Simulation summary

1. Ge1 Ir1 K1 (P4/nmm): r2SCAN meta-GGA electronic density of states N(EF) with SO coupling 0.16 per eV per atom
2. Cu1 Mg1 Sn1 (P6̄2m): r2SCAN meta-GGA electronic density of states N(EF) with SO coupling 0.28 per eV per atom
3. Ni1 Pt1 Rh1 Zr1 (Pmmm): r2SCAN meta-GGA electronic density of states N(EF) with SO coupling 0.47 per eV per atom, atomization energy per atom with SOC 5.95 eV/atom
4. Al5 Au3 Ba2 (Ibam): r2SCAN meta-GGA electronic density of states N(EF) with SO coupling 0.49 per eV per atom